Calculated properties

PET-OMat-S (machine-learned potential) run on HfCo2Ga (No. 131) finished: unit-cell volume = 222.3 Å³, number of formula units Z = 4, volume per atom = 13.89 Å³
DFT (r2SCAN) run on LiSrSmS3 (No. 12) finished: cell volume (24 atoms) = 560.9 Å³, volume per atom = 23.37 Å³